| crystal | symmetry | method | result |
|---|---|---|---|
| InAlBP3 | P3m1, trigonal | DFT (LDA) | unit cell volume 111.2 Å³; number of atoms in the cell 6 |
| Zn4SSe2Te | Pmm2, orthorhombic | DFT (LDA) | cell volume 174.7 Å³; number of formula units Z 1 |
| indium tribromide (InBr3) | C2/m, monoclinic | PET-OMat-S+D3(BJ) (machine-learned potential) | unit cell volume 503.9 Å³; number of atoms in the cell 16 |
| Li3Hg5Bi | P-62m, hexagonal | DFT-PBEsol | cell volume 190.3 Å³; number of atoms in the cell 9 |
| SnGeTe3 | P-31m | DFT-r2SCAN | unit cell volume 333.7 Å³; number of formula units Z 2 |
| La12AlGe5 | Immm, orthorhombic | DFT-r2SCAN | cell volume (36 atoms) 1111 Å³; volume per atom 30.86 Å³ |
| SiGa | I-4m2 | DFT-PBE | volume of the unit cell 69.78 Å³; number of formula units Z 2 |
| LaBiAl2O6 | P4/nbm | DFT (LDA) | cell volume 209.5 Å³; number of atoms in the cell 20 |